First-principles data

With r2SCAN+D4, we obtain for K2WO4 [#12] a cell volume V of 504.8 Å³ and a number of formula units Z of 4.
With PBE+D3, we obtain for Rb2Sn2H5Br [#123] a cell volume V (Z = 1) of 220.4 Å³.
Calculations on Ti4TaMo3C6 [#1] with HSE06 yield a cell volume V of 160.0 Å³, a number of formula units Z of 1 and a volume per atom of 11.43 Å³.
Calculations on TiRu5Si4 [#123] with HSEsol yield a cell volume V of 124.0 Å³ and a number of formula units Z of 1.